{"compound": "Ni6Cu5Ga", "space_group": "No. 71", "method": "r2SCAN", "average volume per atom [Å³/atom]": 11.0}
{"compound": "In3Al2P3Sb2", "space_group": "R3m", "method": "LDA", "average volume per atom [Å³/atom]": 26.2}